DFT results

According to DFT (PBEsol), infinite-layer GdNiO₂ has an elastic constant C12 of 170.4 GPa, an elastic constant C13 of 72.13 GPa, an elastic constant C33 of 266.8 GPa, an elastic constant C44 of 50.61 GPa, a largest spin moment on one atom of 6.850 μB and a Poisson's ratio (Hill average) of 0.304.